DFT results

BaPd2Sb2 (space group #129) by r²SCAN -> average volume per atom 24.6 Å³ per atom